Calculated properties

crystal & symmetry & functional & remark & result \\
\hline
Ir3Co5 & I-4m2 & GGA-PBEsol & - & unit cell volume (Z = 2) 187.9 Å³; volume per atom 11.74 Å³ \\
BaCaSr2Cd4 & Pm & PET-OMat-S (machine-learned potential) & doubtful: it relaxed to a cell whose proportions differ from the given one's by over 8% & conventional cell volume 296.0 Å³; number of formula units Z 1 \\
PbV2O7 & Pa-3 & r2SCAN+U & - & unit-cell volume 720.4 Å³; number of formula units Z 4 \\
KIn2Br3 & Immm & PET-OMat-S (machine-learned potential) & - & conventional cell volume 452.3 Å³; number of formula units Z 2; volume per atom 37.69 Å³ \\
Zn2FeSbO6 & R3 & HSE & - & volume of the conventional unit cell (hexagonal axes, 30 atoms) 318.3 Å³; volume per atom 10.61 Å³ \\
In5Ga2AlP8 & Pm & PET-OMAD-S (machine-learned potential) & - & unit cell volume 374.4 Å³; number of atoms in the cell 16; volume per atom 23.40 Å³ \\
Ru2NbN2 & R3m & PET-OMAD-S (machine-learned potential) & doubtful: the cell's symmetry or starting geometry may have kept it from a lower structure & unit cell volume (hexagonal axes, 15 atoms) 170.8 Å³ \\
Hf3C2P & P-3m1 & r2SCAN-L & - & unit cell volume (Z = 1) 85.09 Å³ \\
Dy3Ir2Ni3 & P63/mmc & GGA-PBE & - & volume of the conventional unit cell (Z = 2) 280.8 Å³ \\
Ca2Pt3Rh & R-3m & GGA-PBEsol & - & unit cell volume (hexagonal axes, 18 atoms) 323.9 Å³ \\
CsNaPb2Se3 & P-1 & r2SCAN+rVV10 & - & unit cell volume (14 atoms) 443.9 Å³ \\
CsGeVS5 & P-1 & r²SCAN & - & unit cell volume 434.6 Å³; number of atoms in the cell 16 \\
Li4ZnO3 & I-4m2 & r2SCAN+D4 & - & cell volume (16 atoms) 142.2 Å³; volume per atom 8.890 Å³ \\
YHfAu2Ge2 & P-3m1 & AM05 & - & conventional cell volume 114.8 Å³; number of formula units Z 1 \\
Li4Al2Ga2Te5Se3 & P1 & PET-OMat-S (machine-learned potential) & - & unit cell volume 447.1 Å³; number of formula units Z 1 \\
YAgAl2 & R-3m & r²SCAN & - & cell volume V (hexagonal axes, Z = 9) 701.6 Å³ \\
Ta2WMo2 & C2/m & GGA-PBEsol & - & unit cell volume 162.1 Å³; number of atoms in the cell 10 \\
AgPO3 & P212121 & GGA-PBE & - & unit-cell volume (20 atoms) 323.8 Å³; volume per atom 16.19 Å³ \\
La3Au3SbP2H3 & R3 & r2SCAN+D3(BJ)-ATM+SOC & - & volume of the conventional unit cell (hexagonal axes) 669.6 Å³; number of formula units Z 3; volume per atom 18.60 Å³ \\
1T-TiS2 & - & r2SCAN+rVV10 & - & cell volume V (Z = 1) 57.84 Å³ \\
CsRbMgFeH6 & P3m1 & HSE & - & cell volume 158.1 Å³; number of atoms in the cell 10 \\
SrLaNiO4 & I4mm & r2SCAN+U & - & unit-cell volume (14 atoms) 182.0 Å³ \\
Sc4PtNi2Ga & R-3m & HSEsol & - & unit cell volume (hexagonal axes) 398.2 Å³; number of atoms in the cell 24 \\
CaPdCu & Imma & SevenNet-0 (machine-learned potential) & - & cell volume (12 atoms) 218.0 Å³ \\